Formula, Symmetry, Method, Result
CsTlSe2H2, "I4/m, #87", r2SCAN+rVV10, unit cell volume 609.6 Å³; number of atoms in the cell 24
Bi2CaO4, "I4/mmm, #139", r2SCAN+rVV10, unit cell volume 231.6 Å³; number of formula units Z 2
TaW2Se4Te2, "P3m1, #156", rVV10, unit cell volume (9 atoms) 216.7 Å³
Zn3Cu3P4, "P-43m, #215", PBE, unit cell volume 169.4 Å³; number of formula units Z 1
LiI, P63mc, PET-MAD-S 1.6 (machine-learned potential), unit cell volume (4 atoms) 130.5 Å³
Ga4PAs2Sb, "Pmm2, #25", PBEsol, unit cell volume 186.5 Å³; number of atoms in the cell 8
Sr4SiN4, "P-1, #2", r2SCAN, unit cell volume (Z = 2) 311.6 Å³
BeAlBS4, Pnma, r2SCANh, unit cell volume (Z = 4) 458.9 Å³
4H-Ge, "P6_3/mmc, #194", PBE, unit cell volume 191.6 Å³; number of atoms in the cell 8; volume per atom 23.95 Å³
FeTi2S4, C2/m, SevenNet-0 (machine-learned potential), unit cell volume 220.0 Å³; number of formula units Z 2
Al6P3As2Sb, P-4m2, r2SCAN, unit cell volume 271.7 Å³; number of formula units Z 1
HfZnN2, "Pca2_1, #29", r2SCAN, unit cell volume 232.0 Å³; number of formula units Z 4